Calculated properties

## Rb$_2$SrZn$_2$SeS$_3$ (Cm)
PBEsol results
volume of the unit cell: 476.1 Å³
number of formula units Z: 2

## KAgSiO$_3$ (C2/c)
PBEsol results
volume of the unit cell: 337.7 Å³
number of atoms in the cell: 24
volume per atom: 14.07 Å³

## La$_4$AgFeO$_8$ (Cmmm)
PBE+U results
cell volume: 424.8 Å³
number of formula units Z: 2

## SrMg$_2$Pd (R3m)
r2SCAN+SOC results
cell volume (hexagonal axes): 325.1 Å³
number of formula units Z: 3

## InS (P6$_3$/mmc)
rev-vdW-DF2 results
unit cell volume: 214.0 Å³
number of atoms in the cell: 8

## Li$_2$CeP$_2$ (P-3m1)
r²SCAN results
unit cell volume: 99.35 Å³
number of formula units Z: 1

## Na3LiSe2 (P-4m2)
SevenNet-l3i5+D3(BJ) (machine-learned potential) results
unit cell volume: 139.8 Å³
number of formula units Z: 1
volume per atom: 23.31 Å³

## ordered CsCuS$_{0.5}$Se$_{0.5}$ (Amm2)
r²SCAN results
cell volume (12 atoms): 423.6 Å³
volume per atom: 35.30 Å³

## Sn$_5$Cd$_3$O$_8$ (Cm)
rVV10 results
conventional cell volume (32 atoms): 588.6 Å³

## Zr$_2$CS (R3m)
OFR2 results
unit-cell volume (hexagonal axes, Z = 3): 183.1 Å³
volume per atom: 15.25 Å³

## TiYSc$_2$O$_6$ (P4/mmm)
MACE-MPA-0 (machine-learned potential) results
conventional cell volume (Z = 1): 128.4 Å³

## InSb3STeSe4 (Cm)
r2SCAN+D3(BJ) results
cell volume (20 atoms): 556.1 Å³
volume per atom: 27.80 Å³

## MgScS$_2$ (R-3m)
PBEsol results
volume of the unit cell (hexagonal axes, Z = 3): 206.9 Å³
volume per atom: 17.24 Å³

## ordered WS$_{1.5}$Te$_{0.5}$ (Imm2)
MACE-MPA-0+D3(BJ) (machine-learned potential) results
volume of the conventional unit cell: 469.8 Å³
number of atoms in the cell: 24

## Ti$_3$Ta$_5$C$_4$ (P3m1)
PBE results
unit cell volume: 161.9 Å³
number of atoms in the cell: 12

## cubic PbZrO3 (Pm-3m)
revPBE results
cell volume (5 atoms): 74.13 Å³

## NbZr$_2$TiO$_8$ (P-4m2)
PBE results
unit cell volume (12 atoms): 132.0 Å³

## Sc4Fe2O (I4/mmm)
PBEsol results
unit cell volume (Z = 2): 230.0 Å³

## PbBi$_8$Si$_7$O$_{28}$ (Cm)
r²SCAN results
unit cell volume (88 atoms): 1253 Å³

## Ti$_3$B (I4/mmm)
r²SCAN results
unit cell volume (Z = 4): 225.1 Å³

## NaGaAlSnAs$_3$ (R3m)
r²SCAN results
volume of the unit cell (hexagonal axes, Z = 3): 524.6 Å³

## Pb$_3$Zn$_2$S$_4$Te (R3m)
HISS results
unit cell volume (hexagonal axes): 893.8 Å³
number of formula units Z: 3

## Ca$_6$NiMn$_2$N$_6$ (R-3)
r2SCAN+rVV10 results
cell volume V (hexagonal axes, 45 atoms): 658.4 Å³

## LiF$_2$H (R-3m)
rSCAN results
cell volume (hexagonal axes, 12 atoms): 97.66 Å³
volume per atom: 8.138 Å³